First-principles data

Formula; Symmetry; Functional; Result
KSrIrH6; #216; r2SCAN meta-GGA; highest nuclear quadrupole resonance frequency of hydrogen 0.062 MHz
disilver chromate; #227; r2SCAN meta-GGA; highest nuclear quadrupole resonance frequency of oxygen 0.869 MHz
ordered FeCoNiGa0.5Al0.5; #115; r2SCAN meta-GGA; highest nuclear quadrupole resonance frequency of aluminum 0.060 MHz
EuIrAgH6; #216; r2SCAN meta-GGA; highest nuclear quadrupole resonance frequency of hydrogen 0.062 MHz